crystal  space group  system  theory  wavenumber below which vibrational modes carry 50% of the heat current [1/cm]  wavenumber below which vibrational modes carry 90% of the heat current [1/cm]
monoclinic Li3YB2O6  P21/c, #14  T = 600 K  r²SCAN  65  184
Ca2Cu2HfS5  C2/m  at 300 K  r²SCAN  44  126
monoclinic Ba3Al2P4 (barium aluminum phosphide)  C2/c, #15  T = 300 K  r2SCAN+rVV10  32  106
rhombohedral MgNiF6 (magnesium nickel fluoride)  R-3, #148  T = 300 K  r2SCAN+U  77  156
trigonal TiLaSbO6  P312, #149  T = 600 K  r²SCAN  65  264
trigonal RhBaAsO6  P312, #149  T = 600 K  r²SCAN  67  212
CdIn2Se4  P-42m  at 300 K  r2SCAN+rVV10  34  66
CuGaTeS  Cc  at 600 K  r²SCAN  36  62
Al5O3N3  Pmm2  at 600 K  r²SCAN  152  376
rhombohedral GaSb3P6O24  R3, #146  T = 300 K  r²SCAN  54  180
tetragonal CoGaAlO4 (cobalt gallium aluminum oxide)  P41, #76  T = 600 K  r2SCAN+U  76  138
orthorhombic MgNb2O6 (magnesium niobium oxide)  Pbcn, #60  T = 300 K  r²SCAN  71  214
orthorhombic Ca2VO3 (calcium vanadium oxide)  Immm, #71  T = 600 K  r2SCAN+U  91  249
tetragonal Mn3O2F4  P42/mnm, #136  T = 600 K  r2SCAN+U  83  208
orthorhombic DyGaO3 (dysprosium gallium oxide)  Pnma, #62  T = 300 K  r²SCAN  66  218
cubic Sr6ZrO8 (strontium zirconium oxide)  Fm-3m, #225  T = 600 K  r²SCAN  53  164
tetragonal BaPr2CuO5 (barium praseodymium copper oxide)  P4/mbm, #127  T = 600 K  r²SCAN  62  346
Y2O2Se  P-3m1  at 600 K  r²SCAN  95  156
cubic HfFeRuGe (hafnium iron ruthenium germanide)  F-43m, #216  T = 600 K  r²SCAN  92  201
orthorhombic PbGaO4B  Pnma, #62  T = 600 K  r²SCAN  45  263
orthorhombic Ni3O4 (nickel oxide)  Cmmm, #65  T = 300 K  r2SCAN+U  97  254
rhombohedral SrGa2SnO6 (strontium gallium tin oxide)  R-3, #148  T = 300 K  r²SCAN  61  175
Ag2CuF6  P21/c  at 300 K  r²SCAN  50  187
trigonal BiAlRhO6 (bismuth aluminum rhodium oxide)  P-31c, #163  T = 600 K  r²SCAN  69  189
wurtzite-stannite Cu2ZnGeS4  Pmn21  at 300 K  r²SCAN  41  70
cubic double perovskite NbAlSr2O6  -  T = 300 K  r²SCAN  139  377
MnIn2SeS3  P1  at 600 K  r2SCAN+rVV10  34  61
monoclinic Sr3AsP  P21/c, #14  T = 600 K  r2SCAN+rVV10  33  121
BaHCl  P4/nmm  at 300 K  r²SCAN  57  104
orthorhombic CuFeO5P  Pnma, #62  T = 600 K  r2SCAN+U  68  217
tetragonal Mg30CdZnO32 (magnesium cadmium zinc oxide)  P4/mmm, #123  T = 600 K  r²SCAN  68  300
AlTi2C MAX phase  -  T = 300 K  r²SCAN  165  254